triclinic CsFeBr<sub>4</sub> (cesium iron bromide) (P-1) was studied in r2SCAN+rVV10, where its energy of formation equals -1.21 eV per atom.

monoclinic Pd<sub>3</sub>S<sub>4</sub>Br<sub>2</sub> (C2/m) was studied in optB86b-vdW, where its energy of formation equals -0.29 eV per atom.

Within PET-OMat-S (machine-learned potential), cubic Ti<sub>3</sub>CdN (titanium cadmium nitride) (Pm-3m) is found to have an energy of formation of -0.84 eV per atom.

SnAu5 (F-43m) was studied in PBE (remark: doubtful: it includes the strain energy of another functional's geometry), where its energy of formation equals 0.07 eV per atom. When SnAu5 (ζ′, hcp, R32) is measured, the formation enthalpy is -34.8 kJ/mol.

Within r2SCAN+rVV10, trigonal NaI<sub>7</sub>O<sub>18</sub> (P3) is found to have an energy of formation of -0.40 eV per atom.

monoclinic KSbBr<sub>2</sub>F<sub>2</sub> (P2/c) was studied in r2SCAN+rVV10, where its energy of formation equals -1.91 eV per atom.

Within r2SCAN+rVV10, monoclinic ScI<sub>3</sub>Cl<sub>2</sub> (C2/c) is found to have an energy of formation of -1.39 eV per atom.

Within r2SCAN, monoclinic RbCuPd<sub>2</sub>S<sub>4</sub> (rubidium copper palladium sulfide) (C2/m) is found to have an energy of formation of -0.57 eV per atom.

Within r2SCAN, rhombohedral Fe<sub>5</sub>Co<sub>3</sub> intermetallic (R-3m) is found to have an energy of formation of -0.18 eV per atom.

orthorhombic KCuSi<sub>2</sub> (potassium copper silicide) (Ama2) was studied in r2SCAN, where its energy of formation equals -0.03 eV per atom.

tetragonal Tm<sub>4</sub>IrHg<sub>3</sub> intermetallic (P4/mmm) was studied in r2SCAN, where its energy of formation equals -0.71 eV per atom.

Within PBE, cubic EuAu intermetallic (Pm-3m) is found to have an energy of formation of -0.81 eV per atom.

Within r2SCAN+D3, Cd3GaSbTe3 (R3m) is found to have an energy of formation of -0.42 eV per atom.

hexagonal MgAu<sub>3</sub> intermetallic (P6<sub>3</sub>/mmc) was studied in PBE, where its energy of formation equals -0.40 eV per atom.

Within PBE, GeAs2Te4 (R-3m) is found to have an energy of formation of -0.02 eV per atom.

Within r2SCAN, tetragonal CsLaF<sub>4</sub> (cesium lanthanum fluoride) (P4/mmm) is found to have an energy of formation of -3.95 eV per atom.